Simulation summary

monoclinic Fe3Pd4 (C2/m) / BEEF-vdW / conventional cell volume (Z = 2) 202.1 Å³
triclinic SrBi2B4O10 (P-1) / DFT-r2SCAN / conventional cell volume 419.9 Å³ / number of atoms in the cell 34
triclinic BaSc2Se4O12 (P-1) / MACE-MPA-0 (machine-learned potential) / conventional cell volume (Z = 1) 318.5 Å³
cubic Sn3PbTe4 (Pm-3m) / DFT-r2SCAN / conventional cell volume 263.9 Å³ / number of formula units Z 1 / volume per atom 32.99 Å³
tetragonal YLuO2H2 (P-4m2) / MS1 / conventional cell volume 142.2 Å³ / number of atoms in the cell 12 / volume per atom 11.85 Å³
cubic MgNiPtZn (F-43m) / DFT-r2SCAN / conventional cell volume 218.6 Å³ / number of atoms in the cell 16 / volume per atom 13.66 Å³
Ga4PAs3 (P3m1) / GFN1-xTB (tight binding) / conventional cell volume 188.9 Å³ / number of formula units Z 1
rhombohedral Cs2Sr(SeO3)2 (R-3m) / DFT-r2SCAN / conventional cell volume (hexagonal axes, 33 atoms) 675.2 Å³
triclinic Na2AgAuPb2Se4 (P-1) / DFT-r2SCAN / conventional cell volume 275.1 Å³ / number of atoms in the cell 10
tetragonal MnGe4Te5 (I4) / HISS (remark: not the ground state) / conventional cell volume 535.9 Å³ / number of atoms in the cell 20 / volume per atom 26.79 Å³
monoclinic MgTa2(P2O7)3 (P21/c) / DFT-r2SCAN / conventional cell volume (60 atoms) 801.6 Å³ / volume per atom 13.36 Å³
monoclinic C12H14I2N2Zn (C2/c) / r2SCAN+rVV10 / conventional cell volume 1448 Å³ / number of atoms in the cell 124 / volume per atom 11.68 Å³
tetragonal ordered GeS0.2Se0.6Te0.2 (I4mm) / vdW-DF-cx / conventional cell volume 469.4 Å³ / number of atoms in the cell 20 / volume per atom 23.47 Å³
rhombohedral MgBeMo2N4 (R3m) / DFT-r2SCAN / conventional cell volume (hexagonal axes, Z = 3) 222.7 Å³
tetragonal CdCoFeF6 (P42nm) / r2SCAN+U / conventional cell volume 234.0 Å³ / number of atoms in the cell 18
Hf4AlP (P4/mcc) / DFT-r2SCAN / conventional cell volume (12 atoms) 226.0 Å³